First-principles data

We ran HSE06 hybrid DFT on holes trapped by the film itself in amorphous silicon-nitrogen-oxygen (40 at.% Si, 40 at.% N and 20 at.% O) (remark: this method failed its lab check in oxides; a learned potential made the glass) and found that its standard deviation over sites of the transition level above valence band (+1/0) is 0.30 eV.
We ran HSE06 hybrid DFT on gallium at the silicon position in amorphous silicon-nitrogen-oxygen (36.4 at.% Si, 18.2 at.% N and 45.5 at.% O) (remark: this method failed its lab check in oxides; a learned potential made the glass; HSE06 spreads holes too much in silica; often metastable; the carrier often lies away from the defect) and found that its standard deviation over sites of the transition level above valence band (-1/-2) is 1.07 eV.
When zirconium at the lanthanum position in amorphous lanthanum-silicon-oxygen (18.2 at.% La, 18.2 at.% Si and 63.6 at.% O) is calculated with HSE06 hybrid DFT (remark: this method failed its lab check; a learned potential made the glass), the standard deviation over sites of the transition level above valence band (+1/0) is 0.46 eV and the standard deviation over sites of the transition level above valence band (+1/-1) is 0.42 eV.
When electrons trapped by the film itself in amorphous TeO2 is calculated with HSE06 hybrid DFT (remark: this method failed its lab check; a learned potential made the glass), the standard deviation over sites of the transition level above valence band (0/-1) is 0.13 eV, the standard deviation over sites of the transition level above valence band (-1/-2) is 0.24 eV and the standard deviation over sites of the transition level above valence band (0/-2) is 0.12 eV.
When an interstitial silver atom in amorphous tungsten-oxygen (25 at.% W and 75 at.% O) is calculated with HSE06 hybrid DFT (remark: this method failed its lab check; a learned potential made the glass; the carrier often lies away from the defect), the standard deviation over sites of the transition level above valence band (+1/0) is 0.18 eV and the standard deviation over sites of the transition level above valence band (0/-1) is 0.13 eV.
We ran HSE06 hybrid DFT on an interstitial silver atom in amorphous aluminum-silicon-oxygen (25 at.% Al, 12.5 at.% Si and 62.5 at.% O) (remark: this method failed its lab check; a learned potential made the glass; HSE06 spreads holes too much in silica; the carrier often lies away from the defect) and found that its standard deviation over sites of the transition level above valence band (+2/+1) is 0.31 eV.